DFT results

Calculations on V_Zn in SrZn2As2 in P-3m1 (in the growth that favours it most) with r2SCAN with HSE06 band edges yield a formation energy with Fermi level in mid gap of 0.55 eV.
With r2SCAN with HSE06 band edges, we obtain for V_Zr in ferroelectric orthorhombic zirconium(IV) oxide (in the growth that favours it most) (remark: further charges may be stable) a formation energy with Fermi level in mid gap of 2.51 eV.
Calculations on S_Zn in ordered Cd0.25Zn0.75S in P-43m (in the growth that favours it most) with r2SCAN with HSE06 band edges yield a formation energy with Fermi level in mid gap of 2.02 eV.
Calculations on Se_i in ordered CdSe0.25S0.75 in Pmn2_1 (in the growth that favours it most) with r2SCAN+rVV10 with HSE06 band edges yield a formation energy with Fermi level in mid gap of 1.54 eV.
Calculations on Cu_Mg in Li2MgSi in P-43m (site 3c at 0 0.5 0.5, in the growth that favours it most) with r2SCAN with HSE06 band edges yield a formation energy with Fermi level in mid gap of 0.50 eV.